* 4H-silicon carbide, silicon on the carbon site: HSE06 (remark: shallow levels aren't counted) highest thermodynamically stable charge state 1 e, lowest stable net charge 0 e
* hafnia in Pca21, orthorhombic, magnesium on the hafnium site next to an oxygen vacancy: HSE06 (remark: the host may rearrange around Mg_Hf–v_O(+2); shallow levels aren't counted) highest thermodynamically stable charge state 2 e
* HZO in Pc, monoclinic, aluminum on the zirconium site next to lanthanum on the hafnium site, modeled as an ordered alloy: HSE06 (remark: the host may rearrange around Al_Zr–La_Hf(+2); shallow levels aren't counted) highest thermodynamically stable charge state 2 e
* wurtzite GaN in P63mc, Be on Ga's site next to Sc on Ga's site: HSE06 (remark: shallow levels aren't counted) highest thermodynamically stable charge state 0 e, lowest stable net charge -1 e